Calculations on MgBeGe2P4 (I-4) with SCAN0 yield a computed VBM–CBM gap of 2.75 eV.